Calculated properties

r2SCAN meta-GGA predicts that Ti3MoN5 in P2/m, #10 has a net magnetic moment of 0.00 μB/formula unit.
r2SCAN+rVV10 gives CsLiCl2 in P3221 a net magnetic moment of 0.00 μB/formula unit.
r2SCAN meta-GGA predicts that Ba2AgCd2V3O12 in I41/acd, #142 has a net magnetic moment of 0.00 μB/formula unit.
rVV10 gives VSe2 in P63/mmc, #194 (remark: other calculations of this phase find no net moment) a net magnetic moment of 0.83 μB/formula unit.